First-principles data

Ti₃Ag₂ZnGa₆ (space group P4/mmm) / r2SCAN+rVV10 / unit-cell volume (12 atoms) 184.8 Å³ / volume per atom 15.40 Å³
FeCo2Pt (space group P4/mmm) / MACE-MPA-0 (machine-learned potential) / unit-cell volume 50.51 Å³ / number of atoms in the cell 4
Co₃Sn₂Ge (space group P6/mmm) / r²SCAN / unit cell volume (Z = 1) 97.50 Å³
HoOH (space group F4̄3m) / GGA-PBEsol / cell volume (Z = 4) 142.1 Å³
BaAuIn₃ (space group I4mm) / HSE / conventional cell volume (Z = 2) 279.8 Å³
Sr₂La₃Co₄FeO₁₅ (space group R3m) / r2SCAN+U / conventional cell volume (hexagonal axes) 847.5 Å³ / number of formula units Z 3 / volume per atom 11.30 Å³
La₃Mg (space group C2/m) / r²SCAN / unit cell volume 269.6 Å³ / number of atoms in the cell 8
Pb2SnTiO6 (space group Fm-3m) / SevenNet-l3i5 (machine-learned potential) / unit cell volume 532.4 Å³ / number of formula units Z 4